La2Ag3AuGa4 (space group P-4m2) / DFT (r2SCAN) / energy above hull: 68 meV/atom / cohesive energy: 3.62 eV/atom / states at Fermi level: 0.59 per eV per atom / unenhanced Sommerfeld coefficient: 14.0 mJ/(mol K²) / density: 8.49 g/cm³ / formation energy with spin-orbit coupling: -0.504 eV/atom
Hf3NbC4 (hafnium niobium carbide) (space group Pmmm) / DFT (PBEsol) / lowest optical phonon at the zone centre (negative if imaginary): 136.1 cm⁻¹ / mean linear thermal expansion coefficient at 300 K: 5.413 10⁻⁶/K / mean Grüneisen parameter at 300 K: 1.688 / heat capacity at constant pressure at 300 K: 151.36 J/(mol K) / entropy at 298.15 K: 151.92 J/(mol K)
Ta6NiAu intermetallic (space group Pm-3) / DFT (r2SCAN) / energy above hull: 104 meV/atom / cohesive energy: 7.03 eV/atom / states at Fermi level: 1.42 per eV per atom / unenhanced Sommerfeld coefficient: 26.72 mJ/(mol K²) / density: 16.37 g/cm³ / formation energy with spin-orbit coupling: -0.068 eV/atom
Ba2SiTe4 (space group P2_1/m) / r2SCAN+rVV10 / vibrational entropy (50 K): 79.8 J/(mol K) / vibrational entropy (100 K): 163.1 J/(mol K) / vibrational entropy (200 K): 267.4 J/(mol K) / vibrational entropy (298 K): 332.5 J/(mol K) / vibrational entropy (600 K): 452.2 J/(mol K) / vibrational entropy (1000 K): 540.4 J/(mol K)
LaTi2Zn (space group P4/mmm), on the lattice of LaSc2Zn / PBEsol+DMFT / electronic heat capacity coefficient γ: 26.916 mJ/(mol K²)
Mg5ZnN4 (space group Pmmn) / DFT (r2SCAN) / isochoric heat capacity (50 K): 17 J/(mol K) / isochoric heat capacity (100 K): 63 J/(mol K) / isochoric heat capacity (200 K): 145 J/(mol K) / isochoric heat capacity (298 K): 189 J/(mol K) / isochoric heat capacity (600 K): 231 J/(mol K) / isochoric heat capacity (1000 K): 243 J/(mol K)
Sc2Ni2Zn intermetallic (space group Immm), at a pressure of 4 GPa / PBEsol+DMFT / electronic heat capacity coefficient γ: 7.765 mJ/(mol K²)
CoAlSi (cobalt aluminum silicide) (space group P2_1/m) / DFT (r2SCAN) / energy above hull: 67 meV/atom / cohesive energy: 4.69 eV/atom / states at Fermi level: 0.49 per eV per atom / unenhanced Sommerfeld coefficient: 3.48 mJ/(mol K²) / density: 4.71 g/cm³
Rb2Mn3Br8 (space group R-3m) / r2SCAN+U+rVV10, quasi-harmonic to first order, at constant pressure, with the electrons' part, if any / heat capacity at constant pressure at 300 K by r2SCAN+U: 322 J/(mol K)
Ca2LaZn6 (space group P6/mmm) / DFT (r2SCAN) / energy above hull: 28 meV/atom / cohesive energy: 2.20 eV/atom / states at Fermi level: 0.66 per eV per atom / unenhanced Sommerfeld coefficient: 14.04 mJ/(mol K²) / density: 5.09 g/cm³
C7H10O5 (space group P1) / r2SCAN+rVV10 / vibrational entropy (50 K): 31 J/(mol K) / vibrational entropy (100 K): 73 J/(mol K) / vibrational entropy (200 K): 141 J/(mol K) / vibrational entropy (298 K): 200 J/(mol K) / vibrational entropy (600 K): 376 J/(mol K) / vibrational entropy (1000 K): 568 J/(mol K)
Pb-alloyed NiAl (Pb site fraction 2/10 on the Al sublattice) / DFT (r2SCAN) (remark: it fails the test of stability) / volume change on forming from the elements: -12.7 % / heat of formation: -0.381 eV/atom / energy above competing phases: 0.18 eV/atom